DFT-HSE06 gives TlY(BO3)2 (space group R-3) a unit cell volume (hexagonal axes) of 349.5 Å³ and a number of formula units Z of 3. DFT-PBEsol gives InAl2Ga2N3As2 (space group Cm) a volume of the unit cell of 315.9 Å³ and a number of atoms in the cell of 20. DFT-r2SCAN gives rock-salt barium oxide a cell volume V (8 atoms) of 172.9 Å³. r²SCAN+U gives Ca2 Fe1 O6 Ta1 (space group P2$_1$/c) a conventional cell volume of 234.0 Å³ and a number of formula units Z of 2. OFR2 predicts that Ge1 Ta1 (space group Fdd2) has a unit cell volume (16 atoms) of 281.3 Å³. rVV10 predicts that Ti2S3Te (space group P3m1) has a cell volume of 129.7 Å³, a number of formula units Z of 1 and a volume per atom of 21.62 Å³. SevenNet-l3i5 (machine-learned potential) predicts that copper aluminum oxide (CuAlO$_2$) (space group I-42d) has a unit cell volume of 182.0 Å³ and a number of atoms in the cell of 16. DFT-HSE06 predicts that Al1 Cr1 (space group Pm-3m) (remark: not the ground state) has a cell volume V of 28.21 Å³ and a number of atoms in the cell of 2. MACE-MPA-0 (machine-learned potential) predicts that Ni7 Pt2 (space group P-31m) has a unit cell volume (Z = 1) of 109.9 Å³ and a volume per atom of 12.21 Å³. DFT-r2SCAN predicts that Cs2 F5 Nb1 O1 Rb1 (space group I4mm) has a unit-cell volume (20 atoms) of 416.8 Å³ and a volume per atom of 20.84 Å³. vdW-DF3-opt1 predicts that Ge1 Mo1 Si1 (space group P3$_2$12) has a volume of the conventional unit cell of 128.2 Å³ and a number of formula units Z of 3. PET-MAD-S 1.6+D3(BJ) (machine-learned potential) gives Ga4TeSe3 (space group P2/m) a volume of the conventional unit cell of 414.0 Å³, a number of atoms in the cell of 16 and a volume per atom of 25.88 Å³. optB88-vdW gives Mo1 Re1 Se8 W2 (space group Pm) a volume of the unit cell (12 atoms) of 261.9 Å³ and a volume per atom of 21.82 Å³. DFT-r2SCAN predicts that Au9 Cd2 (space group P-1) has a unit cell volume of 196.8 Å³ and a number of atoms in the cell of 11. DFT-PBEsol predicts that strontium iron niobate (Sr$_2$FeNbO$_6$) (space group C2/m) (remark: not the ground state) has a volume of the conventional unit cell of 246.5 Å³ and a number of atoms in the cell of 20. SevenNet-l3i5 (machine-learned potential) gives violarite (FeNi$_2$S$_4$) (space group Fd-3m) a cell volume V of 824.4 Å³ and a number of atoms in the cell of 56.